Simulation summary

Within r2SCAN+rVV10, LiFeSe2 in R3m is found to have an atomic volume of 22.7 Å³/atom.

Within r2SCAN meta-GGA, Na2Ni3S4 in Fmmm, #69 is found to have an enthalpy of formation of -0.74 eV atom⁻¹.

Within r2SCAN meta-GGA, BaCu2Cd(CN)6 in C2/m, #12 is found to have a net spin moment of 0.00 μB per atom.

A two-dimensional crystal of Zn2PBr in P3m1, #156 (2L) was studied in PBEsol+D3(BJ), where its cleavage energy equals 0.52 J/m^2.

Er3O3ICl2 in C2/m, #12 was studied in DFT (PBE), where its enthalpy of formation equals -2.98 eV atom⁻¹.

Experimentally, SiO2 (amorphous, vitreous silica) has a static permittivity of 3.8 (293 K). silicon dioxide in P6/mmm, #191 was studied in HSE06 hybrid DFT, where its static εr equals 3.2.

Within PET-MAD-S 1.6 (machine-learned potential), RuMoN2 in R-3m, #166 is found to have a softest optical mode frequency at q = 0 (negative if unstable) of -245.1 cm-1.

Within r2SCAN meta-GGA, IrCuAl in P3m1 (remark: without LO-TO splitting) is found to have an ω_max(Γ) of 373 cm-1.

Rb2HfBr6 in P6_3mc, #186 was studied in HSE06 hybrid DFT, where its calculated energy gap equals 4.28 eV.

Hf2Zr3Sb3Se in P6_3/mcm, #193 was studied in r2SCAN meta-GGA, where its net spin moment equals 0.00 μB per atom.

Sm3AgSiSe4S3 in P6_3, #173 was studied in r2SCAN+rVV10, where its density ρ equals 6.07 g cm⁻³ and its energy relative to competing phases equals 29 meV atom⁻¹.

CaGaAlO4 in Imma, #74 was studied in a calculation of effective masses (r2SCAN on HSE06's structure, without spin-orbit coupling), where its smallest principal effective mass of holes equals 4.49 m0, its hole effective mass in the heaviest direction equals 5.71 m0, its splitting between the top two valence bands at the VBM equals 0.13 eV, its smallest splitting between the lowest and next conduction bands near the conduction band minimum equals 2.30 eV and its minimum energy spacing between the highest and second-highest valence bands near the band edge equals 0.00 eV.

TiIrSi in Pnma was studied in PBEsol with the coupling to phonons, where its Sommerfeld constant γ equals 10.45 mJ/(mol K²).

Within GFN1-xTB (tight binding), GaAlP2 in P-4m2 (+1.2% biaxial strain in the (110) plane) is found to have an atomic volume of 22.2 Å³/atom.

NaW2O6 in I4/mmm, #139 was studied in r2SCAN meta-GGA, where its energy relative to competing phases equals -3 meV atom⁻¹ and its density of states at the Fermi level equals 0.15 per eV per atom.

BaRh2Sn2 in P4/nmm, #129 (nonmagnetic calculation) was studied in r2SCAN meta-GGA, where its density ρ equals 8.27 g cm⁻³, its atomisation energy per atom equals 4.53 eV atom⁻¹ and its density of states at the Fermi level equals 0.675 per eV per atom.